[DFT-r2SCAN] Ru2TaY (space group Fm-3m, #225): E_above_hull = 87 meV per atom, cohesive energy (E_coh) = 6.54 eV atom⁻¹, Fermi-level density of states = 0.14 per eV per atom, band-structure Sommerfeld coefficient γ_band = 1.36 mJ/(mol K²), calculated density = 11.36 g/cm^3, SOC-corrected formation energy = -0.375 eV atom⁻¹
[DFT-r2SCAN] Pd6Ag2BP (space group R-3): E_above_hull = 59 meV per atom, cohesive energy (E_coh) = 4.25 eV atom⁻¹, Fermi-level density of states = 0.24 per eV per atom, band-structure Sommerfeld coefficient γ_band = 5.7 mJ/(mol K²), calculated density = 9.81 g/cm^3